Compound & System & Theory & Result \\
\hline
m-hafnia & $\mathrm{Al_{Hf}}$-$\mathrm{Y_{Hf}}$ complex & DFT-HSE06 & μ$_{spin}$(q = -2) 0 μ_B \\
wurtzite gallium nitride & $\mathrm{O_{N}}$-$\mathrm{N_{i}}$ complex & DFT-HSE06 & μ$_{spin}$(q = 0) 0 μ_B \\